DFT results

MnAg3 (space group Pm-3m, no. 221) / SevenNet-l3i5 (machine-learned potential) (remark: not the ground state) / cell volume (4 atoms): 69.12 Å³ / volume per atom: 17.28 Å³
BaThO3 (space group Imma, no. 74) / r2SCAN+rVV10 / cell volume (20 atoms): 362.8 Å³ / volume per atom: 18.14 Å³
A15 Nb / PET-OMat-S (machine-learned potential) / cell volume (8 atoms): 150.2 Å³
Mg15V2O18 (space group C2, no. 5) / r2SCAN+U / cell volume: 1327 Å³ / number of atoms in the cell: 140